crystal & space group & method & G0W0 electron lifetime at 2 eV [fs] & electron λ_inel (2 eV, G₀W₀) [nm] & electron λ_inel (5 eV, G₀W₀) [nm] & G0W0 hole lifetime at 2 eV [fs] & G0W0 hole inelastic mean free path at 2 eV [nm] \\
\hline
Hf4BN3 & Pm-3m & G0W0@r2SCAN & 9.9 & 7.6 & 1.3 & 13.1 & 6.8 \\